DFT-r2SCAN predicts that ZnGa2TiN4 (P21) has a lattice thermal conductivity along the most conductive direction at 300 K (BTE, r2SCAN) of 48.42 W/mK, a r2SCAN BTE mean free path Λ50 at 50% thermal conductivity accumulation at 300 K of 310.1 nm, a direction-averaged phonon thermal conductivity of the isotopically pure crystal at 300 K from the Boltzmann transport equation with r2SCAN of 44.84 W/mK and a relative weight of four-phonon processes in the scattering of heat-conducting phonons at 300 K (r2SCAN Boltzmann transport) of 4 %.
DFT-r2SCAN gives Li4TiGeO6 (C2/m) a lattice thermal conductivity along the most conductive direction at 300 K (BTE, r2SCAN) of 4.92 W/mK, a r2SCAN BTE mean free path Λ50 at 50% thermal conductivity accumulation at 300 K of 13.1 nm, a direction-averaged phonon thermal conductivity of the isotopically pure crystal at 300 K from the Boltzmann transport equation with r2SCAN of 4.14 W/mK and a relative weight of four-phonon processes in the scattering of heat-conducting phonons at 300 K (r2SCAN Boltzmann transport) of 21 %.
DFT-r2SCAN predicts that PbSn2O6 (Cm) (temperature: 300) has a lattice thermal conductivity along the most conductive direction at 300 K (BTE, r2SCAN) of 25.38 W/mK, a minimum over directions of the r2SCAN lattice thermal conductivity (LTC) at 300 K of 8.37 W/mK, a r2SCAN anisotropy ratio (max/min) of the lattice thermal conductivity κL at 300 K of 3.0, a direction-averaged phonon thermal conductivity of the isotopically pure crystal at 300 K from the Boltzmann transport equation with r2SCAN of 15.07 W/mK, a r2SCAN average phonon linewidth-to-frequency ratio at 300 K of 1.1 % and a fraction of the phonon thermal conductivity carried by interband tunneling at 300 K (r2SCAN BTE) of 1 %.
DFT-r2SCAN gives RhAsS (P213) (temperature: 300) a lattice thermal conductivity along the most conductive direction at 300 K (BTE, r2SCAN) of 29.11 W/mK, a lattice thermal conductivity along the least conductive direction at 300 K (BTE, r2SCAN) of 29.11 W/mK, a κL anisotropy (max/min) at 300 K from the r²SCAN phonon BTE of 1.00, a direction-averaged phonon thermal conductivity of the isotopically pure crystal at 300 K from the Boltzmann transport equation with r2SCAN of 29.20 W/mK, an average frequency-normalised phonon linewidth at 300 K (Boltzmann transport, r2SCAN) of 0.3 % and a fraction of the phonon thermal conductivity carried by interband tunneling at 300 K (r2SCAN BTE) of 0.0 %.
r2SCAN+rVV10 gives RaZnAsF (P4/nmm) (temperature: 300) a lattice thermal conductivity along the most conductive direction at 300 K (BTE, r2SCAN) of 4.45 W/mK, a κ_lat along the lowest-conductivity axis (T = 300 K, r2SCAN+rVV10) of 2.87 W/mK, a lattice thermal conductivity anisotropy κ_max/κ_min at 300 K (dispersion-corrected r2SCAN) of 1.5, a direction-averaged phonon thermal conductivity of the isotopically pure crystal at 300 K from the Boltzmann transport equation with r2SCAN of 3.95 W/mK, a mode-averaged phonon linewidth normalized by frequency at 300 K in r2SCAN with van der Waals corrections of 2.0 % and a fraction of the phonon thermal conductivity carried by interband tunneling at 300 K (r2SCAN BTE) of 3 %.
DFT-r2SCAN gives OsSe2 (Pnnm) (temperature: 300) a lattice thermal conductivity along the most conductive direction at 300 K (BTE, r2SCAN) of 37.81 W/mK, a minimum over directions of the r2SCAN lattice thermal conductivity (LTC) at 300 K of 24.70 W/mK, a r2SCAN anisotropy ratio (max/min) of the lattice thermal conductivity κL at 300 K of 1.5, a direction-averaged phonon thermal conductivity of the isotopically pure crystal at 300 K from the Boltzmann transport equation with r2SCAN of 31.85 W/mK, a r2SCAN average phonon linewidth-to-frequency ratio at 300 K of 0.2 % and a fraction of the phonon thermal conductivity carried by interband tunneling at 300 K (r2SCAN BTE) of 0.0 %.
DFT-r2SCAN gives Rb2SnP2 (Ibam) (temperature: 300) a lattice thermal conductivity along the most conductive direction at 300 K (BTE, r2SCAN) of 1.58 W/mK, a lattice thermal conductivity along the least conductive direction at 300 K (BTE, r2SCAN) of 0.52 W/mK, a κL anisotropy (max/min) at 300 K from the r²SCAN phonon BTE of 3.02, a direction-averaged phonon thermal conductivity of the isotopically pure crystal at 300 K from the Boltzmann transport equation with r2SCAN of 0.94 W/mK, an average frequency-normalised phonon linewidth at 300 K (Boltzmann transport, r2SCAN) of 4.2 % and a fraction of the phonon thermal conductivity carried by interband tunneling at 300 K (r2SCAN BTE) of 12 %.
r2SCAN+rVV10 gives CaF2 (Pnma) (temperature: 300) a lattice thermal conductivity along the most conductive direction at 300 K (BTE, r2SCAN) of 3.29 W/mK, a lattice thermal conductivity along the least conductive direction at 300 K (BTE, r2SCAN) of 3.08 W/mK, a κL anisotropy (max/min) at 300 K from the r²SCAN phonon BTE of 1.07, a direction-averaged phonon thermal conductivity of the isotopically pure crystal at 300 K from the Boltzmann transport equation with r2SCAN of 3.20 W/mK, a mode-averaged phonon linewidth normalized by frequency at 300 K in r2SCAN with van der Waals corrections of 3.8 % and a proportion of κ_lat due to interband phonon tunnelling at 300 K (r2SCAN with vdW interactions) of 20 %.
r2SCAN+rVV10 gives CsPdSe2 (C2/m) (temperature: 300) a lattice thermal conductivity along the most conductive direction at 300 K (BTE, r2SCAN) of 0.82 W/mK, a direction-averaged phonon thermal conductivity of the isotopically pure crystal at 300 K from the Boltzmann transport equation with r2SCAN of 0.61 W/mK, a relative weight of four-phonon processes in the scattering of heat-conducting phonons at 300 K (r2SCAN Boltzmann transport) of 13 % and a r2SCAN BTE mean free path Λ50 at 50% thermal conductivity accumulation at 300 K of 8.4 nm.
r2SCAN+rVV10 predicts that ZnGaSbTe (R3m) (temperature: 300, grain: 50) has a lattice thermal conductivity along the most conductive direction at 300 K (BTE, r2SCAN) of 17.04 W/mK, a lattice thermal conductivity along the least conductive direction at 300 K (BTE, r2SCAN) of 15.78 W/mK, a κL anisotropy (max/min) at 300 K from the r²SCAN phonon BTE of 1.08, a direction-averaged phonon thermal conductivity of the isotopically pure crystal at 300 K from the Boltzmann transport equation with r2SCAN of 17.20 W/mK, an average frequency-normalised phonon linewidth at 300 K (Boltzmann transport, r2SCAN) of 0.7 % and a r2SCAN BTE mean free path Λ50 at 50% thermal conductivity accumulation at 300 K of 113.1 nm.
DFT-r2SCAN gives Nb3VB4O16 (P-4m2) (temperature: 300, grain: 20) a lattice thermal conductivity along the most conductive direction at 300 K (BTE, r2SCAN) of 29.02 W/mK, a direction-averaged phonon thermal conductivity of the isotopically pure crystal at 300 K from the Boltzmann transport equation with r2SCAN of 25.03 W/mK, a relative weight of four-phonon processes in the scattering of heat-conducting phonons at 300 K (r2SCAN Boltzmann transport) of 3 % and a r2SCAN BTE mean free path Λ50 at 50% thermal conductivity accumulation at 300 K of 75.7 nm.
DFT-r2SCAN gives Dy2OSe2 (Pnma) (temperature: 300) a lattice thermal conductivity along the most conductive direction at 300 K (BTE, r2SCAN) of 5.23 W/mK, a direction-averaged phonon thermal conductivity of the isotopically pure crystal at 300 K from the Boltzmann transport equation with r2SCAN of 3.01 W/mK, a relative weight of four-phonon processes in the scattering of heat-conducting phonons at 300 K (r2SCAN Boltzmann transport) of 5 % and a r2SCAN BTE mean free path Λ50 at 50% thermal conductivity accumulation at 300 K of 24.0 nm.
DFT-r2SCAN predicts that Ca3UO6 (P21/c) (temperature: 300) has a lattice thermal conductivity along the most conductive direction at 300 K (BTE, r2SCAN) of 1.84 W/mK, a direction-averaged phonon thermal conductivity of the isotopically pure crystal at 300 K from the Boltzmann transport equation with r2SCAN of 1.70 W/mK, a r2SCAN average phonon linewidth-to-frequency ratio at 300 K of 7.4 %, an off-diagonal share of κ_lat at 300 K with the r2SCAN meta-GGA of 36 %, a relative weight of four-phonon processes in the scattering of heat-conducting phonons at 300 K (r2SCAN Boltzmann transport) of 29 % and a r2SCAN BTE mean free path Λ50 at 50% thermal conductivity accumulation at 300 K of 2.8 nm.